Crystal  Space group  Functional  Result
GaAlSb2  R3m  r2SCAN+rVV10  nearest neighbours (Ga–Sb) 2.65 Å; nearest neighbours (Al–Sb) 2.66 Å
Ag1 Mg1 Pt1 Zr1  F-43m  r2SCAN  interband ε2 (0.5 eV) 60; interband ε2 (0.75 eV) 34; interband ε2 (1 eV) 31; interband ε2 (1.25 eV) 19; interband ε2 (1.5 eV) 14; interband ε2 (2 eV) 14
CsCo2P2  I4/mmm  r2SCAN  bulk modulus 62 GPa
CaFeP2O7  P21/c  r2SCAN+U  field gradient Vzz (Ca) 4.03 ×10²¹ V/m²; field gradient's asymmetry (Ca) 0.21; quadrupole coupling size (Ca) 3.97 MHz; highest NQR line (Ca) 0.848 MHz; field gradient Vzz (Fe) 17.6 ×10²¹ V/m²; field gradient's asymmetry (Fe) 0.16